{"formula": "CaAuIn", "sg": "F-43m, No. 216", "xc": "DFT-PBE", "calculated band-gap energy [eV]": 0.00}
{"formula": "NaMnAs", "sg": "P4/nmm, No. 129", "xc": "r²SCAN+rVV10", "calculated band-gap energy [eV]": 0.93}